- Ni2B (dinickel boride) (I4/mcm): DFT (r2SCAN) density 8.32 g/cm³, energy above competing phases -21 meV/atom, cohesive energy 5.43 eV/atom, states at Fermi level 0.57 per eV per atom [experiment: density 7.9 g/cm³ (CuAl2 type)]
- TlCo2S2 (I4/mmm), non-spin-polarized: DFT (r2SCAN) density 7.25 g/cm³, cohesive energy 3.77 eV/atom, states at Fermi level 1.623 per eV per atom
- Ba2TiSiP4 (I-42d): DFT (r2SCAN) density 2.64 g/cm³, energy above competing phases 197 meV/atom, cohesive energy 4.27 eV/atom
- AgNbO3 (silver metaniobate) (R-3): DFT (r2SCAN) density 6.126 g/cm³, mean distance to the nearest neighbour 2.001 Å, lattice constant a 5.359 Å, lattice constant c 16.27 Å, mean distance from the Nb site to its 3 nearest neighbours 1.901 Å [experiment: AgNbO3 (perovskite type): density 6.782 g/cm³ (X-ray cell volume)]
- K2MgSnS4 (I-42m): DFT (r2SCAN) density 2.888 g/cm³, mean distance to the nearest neighbour 2.645 Å, lattice constant a 7.810 Å, lattice constant c 6.589 Å, mean distance from the Sn site to its 4 nearest neighbours 2.414 Å
- BaV3Au (P4/nmm): DFT (r2SCAN) density 7.47 g/cm³, energy above competing phases 54 meV/atom, cohesive energy 4.16 eV/atom, states at Fermi level 1.15 per eV per atom
- Cs3FeI3Br2F (Pc): r2SCAN+U density 4.11 g/cm³, energy above competing phases 70 meV/atom
- ordered AlSb0.75As0.25 (R-3m): DFT (r2SCAN) density 5.144 g/cm³, mean distance to the nearest neighbour 2.768 Å, lattice constant a 3.905 Å, lattice constant c 40.20 Å, mean distance from the Sb site to its 6 nearest neighbours 2.858 Å
- ordered Sn0.375Si0.625 (R3m): DFT (r2SCAN) density 4.094 g/cm³, mean distance to the nearest neighbour 2.479 Å, lattice constant a 4.115 Å, lattice constant c 41.20 Å, mean distance from the Sn site to its 4 nearest neighbours 2.645 Å
- HfBi2 (Pnnm): r2SCAN+rVV10 density 12.48 g/cm³, energy above competing phases 13 meV/atom, cohesive energy 4.12 eV/atom, states at Fermi level 0.22 per eV per atom
- AlSb (aluminium antimonide): DFT (r2SCAN) density 4.19 g/cm³, energy above competing phases -270 meV/atom, cohesive energy 3.34 eV/atom [experiment: density 4218 kg/m³ (298 K), cohesive energy 652 kJ/mol, or 3.38 eV per atom (heats of formation)]
- ordered Sr0.25Ca0.75Cl2 (Pm-3m): DFT (r2SCAN) density 2.622 g/cm³, mean distance to the nearest neighbour 2.924 Å, lattice constant a 6.777 Å, mean distance from Sr to its 8 nearest neighbours 2.983 Å, mean distance from Ca to its 8 nearest neighbours 2.919 Å